Simulation summary

- cubic ScPt(110)/cubic MgAg(110): r2SCAN+rVV10 work of separation 2.45 J m-2, shortest interatomic distance across the interface 2.81 Å, interfacial contact potential -0.42 eV
- defect chalcopyrite ZnIn$_{2}$Se$_{4}$(100)/cubic KZnF$_{3}$(100): r2SCAN+rVV10 work of separation 0.252 J m-2, shortest interatomic distance across the interface 2.65 Å, interfacial dipole -0.922 eV
- tetragonal Pt$_{3}$Ge(101)/tetragonal SnO$_{2}$(101): r2SCAN+rVV10 (remark: this method failed a lab check: work of separation) work of separation 2.04 J m-2
- body-centered cubic Mo(110)/thortveitite-type Lu$_{2}$Si$_{2}$O$_{7}$(110): r2SCAN+rVV10 (remark: this method failed a lab check: work of separation) work of separation 1.24 J m-2